First-principles data

## cubic GaSb, Sb-on-Ga antisite (Sb_Ga), growth conditions most conducive to defect formation
r2SCAN+rVV10 with HSE06 band edges results
formation energy with Fermi level in mid gap: 1.57 eV